| compound | symmetry | system | functional | remark | result |
|---|---|---|---|---|---|
| tetragonal B4Rh4Tb | P4_2/nmc | - | DFT-r2SCAN | - | electric field gradient V_zz at Rh -3.03 ×10²¹ V/m²; electric field gradient asymmetry η at the rhodium nucleus 0.55; electric field gradient V_zz at B -0.42 ×10²¹ V/m²; electric field gradient asymmetry η at the boron nucleus 0.50; B quadrupolar coupling constant C_Q (absolute value) 0.412 MHz; highest NQR transition frequency for B 0.215 MHz |
| BaSrAg2Te2F2 | P4mm | Te vacancy, site 1a at 0 0 0.81, in the growth that favours it most | r2SCAN with HSE06 band edges | further charges may be stable | formation energy for E_F in the middle of the band gap 1.99 eV |
| tetragonal InLaSr2 | P4mm | - | DFT-r2SCAN | - | real part of the dielectric function at 633 nm -6.8; optical dielectric constant (imaginary part, 633 nm) 12 |
| La3PbC | Pm-3m | (310) surface | DFT-r2SCAN | perhaps lowered by a distortion | surface energy per unit area 0.89 J/m² |
| CdZnS2 | Cm | - | DFT-r2SCAN | signs depend on the cell's orientation | lattice contribution to the linear electro-optic coefficient r11 -0.84 pm/V; lattice contribution to the linear electro-optic coefficient r42 0.90 pm/V; lattice contribution to the linear electro-optic coefficient r23 0.59 pm/V; lattice contribution to the linear electro-optic coefficient r31 0.54 pm/V; lattice contribution to the linear electro-optic coefficient r53 0.44 pm/V; lattice contribution to the linear electro-optic coefficient r33 -0.41 pm/V |
| tetragonal Pt4Si | P4/nmm | - | DFT-r2SCAN | - | modulus of rigidity 72 GPa; tensile modulus 198 GPa |
| orthorhombic ordered Sc0.5Al0.5N | Pmc2_1 | point defect V_N, 2a position with (x, y, z) = (0, 0.18, 0.56) | DD-RSH-CAM | - | (3+/2+) triple donor level above the valence band 1.09 eV; (3+/2+) triple donor level below the conduction band 3.61 eV; (2+/1+) double donor level above the valence band 1.67 eV; (2+/1+) double donor level below the conduction band 3.02 eV; (1+/0) donor level above the valence band 3.25 eV; (1+/0) donor level below the conduction band 1.45 eV |
| monoclinic F5MgRh | C2/c | - | DFT-r2SCAN | - | m_h* (∥ c) 2.0 m_e |
| chalcopyrite MgSiP2 | I-42d | Si vacancy | r2SCAN with HSE06 band edges | - | zero-phonon energy for electron capture at a centre of charge +1 1.02 eV; relaxation energy for electron capture in charge state +1 0.63 eV; average vibrational quantum for electron capture by a centre of charge +1 26 meV; lower bound on the Huang–Rhys factor S for electron capture in charge state +1 24.0; classical electron capture barrier ΔE_b (initial charge +1) 0.06 eV |
| cubic HfRu(110) on top of cubic C(110), fit 3 | - | - | r2SCAN+rVV10 | - | shortest distance across the interface 2.08 angstrom |
| orthorhombic MoPt2Ta | Pmm2 | - | DFT-r2SCAN | metallic, and in good metals electrons carry most of the heat | ratio of bulk to shear moduli (K/G) 1.91; longitudinal wave velocity 5.18 km s⁻¹; speed of sound (transverse waves) 2.88 km s⁻¹; average sound velocity 3.20 km s⁻¹; Debye characteristic temperature 382 K; minimum lattice thermal conductivity 0.97 W m⁻¹ K⁻¹ |
| Li3CuO3 | P42/mnm | - | DFT-r2SCAN | - | energy separation between the two highest valence bands 0.00 eV |
| trigonal C4Cr2MoSi | P3m1 | - | DFT-HSE06 | - | average DOS within approximately ±0.2 eV of the Fermi level 0.235 states/eV per atom; spin polarisation in the vicinity of the Fermi level 11.99 %; largest atomic spin magnetic moment 2.433 μB |
| orthorhombic Ag2GeS2Se | Cmc2_1 | conduction electrons | HSE06 with spin–orbit coupling | - | Seebeck coefficient α for a doping density of 1e+18/cm³ at 600 K -367 uV/K; Seebeck coefficient α for a doping density of 1e+19/cm³ at 600 K -182 uV/K; Seebeck coefficient α for a doping density of 1e+20/cm³ at 600 K -59 uV/K |
| orthorhombic AsLiO4Rb2 | Cmc2_1 | - | DFT-r2SCAN | signs depend on the cell's orientation | piezoelectric coefficient d15 -5.9 pC/N; piezoelectric coefficient d24 -6.2 pC/N; piezoelectric coefficient d31 0.3 pC/N; piezoelectric coefficient d32 -1.1 pC/N; piezoelectric coefficient d33 0.7 pC/N |
| orthorhombic BeP2Si | Pca2_1 | - | DFT-r2SCAN | - | ε_s 9.9 |